As3 Fe2 Li3 O12 (P2<sub>1</sub>/c) | r2SCAN+U | hole effective mass along [010] 3.5 m_e | hole effective mass along the a axis 19 m_e
Cl6 K1 Mg1 Y1 (P-31c) | r2SCAN+rVV10 | hole eff. mass (ab plane) 14 m_e | effective hole mass along the crystallographic c axis 3.8 m_e
C8H14Br2N2O2 (P21/c) | r2SCAN+rVV10 | hole eff. mass (6° from c) 5.2 m_e | hole effective mass along [010] 10 m_e | hole effective mass m<sub>h</sub>* at 6° from the (100) normal 37 m_e
calcium pyroniobate (P2<sub>1</sub>) | r²SCAN | hole effective mass m<sub>h</sub>* at 11° from the (100) normal 6.4 m_e | hole eff. mass (11° from c) 11 m_e | hole effective mass along [010] 13 m_e
O5 Pa1 Si1 Tl1 (C2/c) | r²SCAN | hole effective mass along [010] 1.5 m_e | hole effective mass m<sub>h</sub>* at 14° to the [101] axis 1.5 m_e | hole effective mass m<sub>h</sub>* at 8° to the [10−1] axis 3.3 m_e
B3 K2 O8 Sb1 (P2<sub>1</sub>/c) | r²SCAN | hole effective mass m<sub>h</sub>* at 4° from the (100) normal 23 m_e | hole effective mass along [010] 29 m_e
Fe1 O6 Sb1 V1 (P4<sub>2</sub>nm) | r2SCAN+U | hole eff. mass (ab plane) 5.8 m_e
Cr1 Li2 O7 P2 (P2<sub>1</sub>) | r2SCAN+U | hole effective mass m<sub>h</sub>* at 8° from the (100) normal 6.0 m_e | hole effective mass along [010] 9.1 m_e | hole eff. mass (8° from c) 49 m_e
Ge2 K3 Pa1 Se6 (C2/m) | r2SCAN+rVV10 | hole effective mass along the a axis 0.72 m_e | hole effective mass along [010] 0.75 m_e
CsCuGaF6 (Imma) | r²SCAN | effective hole mass along the crystallographic c axis 18 m_e | hole effective mass along [010] 19 m_e
In1 O8 Rh3 Sr2 (R3m) | r²SCAN | hole eff. mass (ab plane) 2.7 m_e | effective hole mass along the crystallographic c axis 36 m_e
C<sub>16</sub>H<sub>10</sub>HgN<sub>4</sub>S<sub>4</sub> (C2) | r2SCAN+rVV10 | hole effective mass along [010] 4.8 m_e | hole eff. mass (2° from c) 15 m_e